[rSCAN] ScAlN2 (space group P4/mmm): unit cell volume = 40.01 Å³, number of formula units Z = 1
[PET-OMat-S (machine-learned potential)] V2AlC MAX phase: cell volume (Z = 2) = 96.16 Å³
[PET-OMat-S (machine-learned potential)] ZrSnSe4 (space group Cmmm): unit cell volume (12 atoms) = 333.6 Å³
[r²SCAN+D3(BJ)] TaTe2H (space group R3m): conventional cell volume (hexagonal axes) = 245.5 Å³, number of atoms in the cell = 12